PET-OMAD-S (machine-learned potential) gives LaYGaAl in F-43m a unit cell volume of 384.3 Å³, a number of formula units Z of 4 and a volume per atom of 24.02 Å³.